| formula | symmetry | functional | result |
|---|---|---|---|
| Ti$_2$IrGa | Cmmm | r²SCAN | ΔE$_{hull}$ 35 meV atom⁻¹; cohesive energy per atom 5.55 eV per atom; density of states at the Fermi level 0.64 per eV per atom; γ$_{band}$ 6.04 mJ/(mol K²); ρ 9.82 g/cm^3; energy of formation including the spin-orbit interaction -0.716 eV per atom |
| Sc$_2$(HPO$_3$)$_3$ | P6$_3$/m | r²SCAN | Cv (T = 50 K) 46 J/(mol K); Cv (T = 100 K) 107 J/(mol K); Cv (T = 200 K) 192 J/(mol K); Cv (T = 298 K) 246 J/(mol K); Cv (T = 600 K) 337 J/(mol K); Cv (T = 1000 K) 381 J/(mol K) |